YScNiRu (space group P4mm); r²SCAN; volume-specific absorption cross-section σ_abs/V of a small sphere in H₂O (400–700 nm) 18 μm²/μm³; volume-specific absorption cross-section σ_abs/V of a small sphere in H₂O (700–1350 nm) 5.8 μm²/μm³